Computed values

At the Stillinger-Weber (force field) level, Zn₄SSe₂Te (R3m) shows an incompressibility of 88 GPa.
At the DFT (LDA) level, ZnNb₅ (P4/mmm) shows a DOS near EF (about ±0.2 eV) of 1.039 states/eV per atom.